{"formula": "francium rubidium arsenide FrRb2As", "sg": "#63", "xc": "r2SCAN+rVV10", "principal component of the electric field gradient at the arsenic site [×10²¹ V/m²]": -6.62, "quadrupole asymmetry parameter for arsenic": 0.94, "magnitude of the As quadrupole coupling constant [MHz]": 49.8, "highest-frequency As NQR line [MHz]": 28.3}
{"formula": "intermetallic VW6Mo", "sg": "#123", "xc": "r²SCAN", "interband contribution to ε2 at 3 eV": 21, "interband contribution to ε2 at 5 eV": 24}
{"formula": "silver thallium bismuth oxide Ag3Tl2BiO6", "sg": "#12", "xc": "GGA-PBEsol", "bulk modulus B [GPa]": 100}
{"formula": "rubidium lead bromide RbPbBr3", "sg": "#167", "xc": "evGW0@r2SCAN", "calculated minimum vertical band gap [eV]": 3.733}
{"formula": "Sc2MgZrN", "sg": "P4/mmm", "xc": "r²SCAN", "Sc 3d orbital occupancy per atom": 1.8, "Sc 3d-band center vs. EF (occupied states) [eV]": -1.56, "Zr 4d orbital occupancy per atom": 3.1, "Zr 4d-band center vs. EF (occupied states) [eV]": -1.59, "N 2p orbital occupancy per atom": 4.2, "N 2p-band center vs. EF (occupied states) [eV]": -4.40}
{"formula": "intermetallic HfZr3", "sg": "#25", "case": "neutral native Zr interstitial, 32-atom cell", "xc": "HSE", "density of states N(E) averaged over approximately EF ± 0.4 eV [states/eV per atom]": 0.745}
{"formula": "orthorhombic InGaN2(110) [wurtzite (10-10)]/hexagonal WSe2(0001) interface, coincidence cell 2", "xc": "r2SCAN+rVV10 with HSE06 band edges", "valence band lineup (InGaN2 measured from WSe2) [eV]": -0.387, "conduction band lineup (InGaN2 measured from WSe2) [eV]": -0.208}
{"formula": "intermetallic IrCu2", "sg": "#12", "xc": "r²SCAN", "volume-specific absorption cross-section σ_abs/V of a small sphere in H₂O (400–700 nm) [μm²/μm³]": 12, "volume-specific absorption cross-section σ_abs/V of a small sphere in H₂O (700–1350 nm) [μm²/μm³]": 3.6}
{"formula": "In4P2AsSb", "sg": "#156", "xc": "vdW-DF2", "enthalpy of formation [eV atom⁻¹]": -0.15}
{"formula": "sodium thallium tin bromide NaTl2SnBr5", "sg": "#36", "xc": "r2SCAN+rVV10", "calculated electronic band gap [eV]": 2.10}
{"formula": "NiY2SiO6", "sg": "#14", "xc": "r2SCAN+U", "density [g/cm^3]": 5.78, "ΔE vs. competing phases [meV per atom]": 75}
{"formula": "KB2BiO6", "sg": "R-3", "xc": "GGA-PBEsol", "bulk modulus B [GPa]": 52}
{"formula": "C4H8N2O6U", "sg": "#15", "xc": "r2SCAN+rVV10", "remark": "without LO-TO splitting", "highest optical phonon frequency at Γ [1/cm]": 3431}
{"formula": "intermetallic NpNi4Au", "sg": "#216", "xc": "r²SCAN", "average partial charge on neptunium by Bader partitioning [e]": 1.46, "average partial charge on nickel by Bader partitioning [e]": -0.21, "average partial charge on gold by Bader partitioning [e]": -0.64}
{"formula": "NbWGe", "sg": "P-62m", "xc": "GGA-PBEsol", "calculated electronic band gap [eV]": 0.00}
{"formula": "UHIBr", "sg": "#160", "xc": "r2SCAN+rVV10", "V/N [Å³ per atom]": 26.1}
{"formula": "Fe2Re4O16(O2)·12H2O", "sg": "#2", "xc": "HSE", "calculated electronic band gap [eV]": 2.88}
{"formula": "Co5PtAl6", "sg": "Cmmm", "xc": "r²SCAN", "net spin moment with SOC [μB per formula unit]": 0.15}
{"formula": "elpasolite ScKCs2Cl6", "sg": "#225", "xc": "r2SCAN+rVV10", "conduction-band effective mass [mₑ]": 3.40}
{"formula": "Al2BiSb", "sg": "I-42d", "case": "O on Sb's site", "xc": "r2SCAN+rVV10 with HSE06 band edges", "zero-phonon energy for electron capture at a centre of charge +1 [eV]": 0.72, "relaxation energy E_rel (electron capture, initial charge +1) [eV]": 0.29, "average phonon energy for electron capture in charge state +1 [meV]": 17, "Huang–Rhys factor (lower bound) for electron capture in the +1 charge state": 17.1, "classical energy barrier to non-radiative electron capture by the defect in charge state +1 [eV]": 0.15, "emission maximum assuming radiative electron capture by a center of charge +1 [eV]": 0.42}
{"formula": "monoclinic V2O5(001) grown on InSe(0001) (P6_3/mmc)", "xc": "r2SCAN+rVV10", "W_sep [J/m2]": 0.23, "shortest interatomic distance across the interface [angstrom]": 3.02, "interface dipole potential step ΔV [eV]": 1.62}
{"formula": "Bi2GeS5", "sg": "#14", "xc": "r2SCAN+rVV10", "magnetic moment per atom [μB per atom]": 0.00}
{"formula": "Mg4NiZn3", "sg": "P4/mmm", "xc": "r²SCAN", "width of the energy range where the principal components of Re ε differ in sign [eV]": 0.00, "mean interband ε″ (800–2500 nm)": 69}
{"formula": "kotoite-type Co3B2O6", "case": "(011) surface plane, terminated by O over CoO", "xc": "r2SCAN+U", "calculated Eg(surface) [eV]": 3.17}